crystal, space group, functional, result
Ta2NbMo5, C2/m, DFT (PBEsol), conventional cell volume (16 atoms) 257.4 Å³
La₂Ni₂Ge, Immm, r2SCAN meta-GGA, unit-cell volume 202.0 Å³; number of formula units Z 2